First-principles data

fluorite-type SnO₂ by rigid-ion Morse (force field) => unit cell volume 130.5 Å³, number of atoms in the cell 12, volume per atom 10.87 Å³
Ba14Fe6O11(AsO4)8 (C2) by r2SCAN+U => unit cell volume 2160 Å³, number of atoms in the cell 142
Ba₃GeSi₂O₉ (C2/c) by r2SCAN+rVV10 => unit cell volume (60 atoms) 1034 Å³
Sr4Al6O12S (I-43m) by DFT-r2SCAN => unit cell volume (Z = 2) 797.6 Å³
NaLaS₂ (R3̄m) by DFT-PBEsol => unit cell volume (hexagonal axes) 297.6 Å³, number of atoms in the cell 12
Sn₂Zn₂Se₃Te (Cm) by PET-OMAD-S (machine-learned potential) => unit cell volume 434.2 Å³, number of formula units Z 2
MgTiPt6 (P4/mmm) by PET-OMat-S (machine-learned potential) => unit cell volume 122.9 Å³, number of formula units Z 1
BaRhCd (Pnma) by DFT-r2SCAN => unit cell volume (Z = 4) 302.9 Å³
Mg₃ZnTe₄ (I4̄2m) by DFT-HSE06 => unit cell volume 521.9 Å³, number of atoms in the cell 16
Fe₃Sb₄O₆F₆ (R3m) by r2SCAN+U => unit cell volume (hexagonal axes) 855.6 Å³, number of atoms in the cell 57
LaY₃N₄ (Pm3̄m) by DFT-PBEsol => unit cell volume 122.5 Å³, number of formula units Z 1
CaLa₂PtO (P4/mmm) by DFT-PBEsol => unit cell volume (Z = 1) 110.6 Å³
WMo₃S₈ (Pmm2) by GFN1-xTB (tight binding) (remark: doubtful: it relaxed to a cell whose proportions differ from the given one's by over 8%) => unit cell volume (12 atoms) 210.9 Å³
Cs₂TcF₆ (P3̄m1) by PET-OMAD-S (machine-learned potential) => unit cell volume 165.9 Å³, number of formula units Z 1
Mg₄ZnIn₅ (P4/mmm) by PET-OMat-S (machine-learned potential) (remark: doubtful: it relaxed to a cell whose proportions differ from the given one's by over 8%) => unit cell volume 232.1 Å³, number of atoms in the cell 10, volume per atom 23.21 Å³
chalcopyrite-ordered Ga₂AsSb by DFT (LDA) => unit cell volume (16 atoms) 397.7 Å³
NaCu₄Se₄ (P3̄m1) by DFT-r2SCAN => unit cell volume (9 atoms) 174.5 Å³
Ba2SrBiN (P4/mmm) by r2SCAN+rVV10 => unit cell volume 159.0 Å³, number of atoms in the cell 5
Ba2ZnO3 (C2/c) by DFT-r2SCAN => unit cell volume 835.7 Å³, number of formula units Z 8
AlInTa₂O₈ (Cm) by PET-OMat-S (machine-learned potential) => unit cell volume 322.5 Å³, number of formula units Z 2, volume per atom 13.44 Å³
ZrB₂ (Cmmm) by DFT-PBE => unit cell volume (6 atoms) 61.73 Å³
CdZn₄STe₄ (Imm2) by MACE-MPA-0 (machine-learned potential) => unit cell volume 579.0 Å³, number of formula units Z 2, volume per atom 28.95 Å³
NaCa₂N (P6₃/mmc) by DFT-r2SCAN => unit cell volume (Z = 2) 214.4 Å³
Li₆MgTiN₄ (I4̄) by DFT-r2SCAN => unit cell volume (Z = 2) 231.4 Å³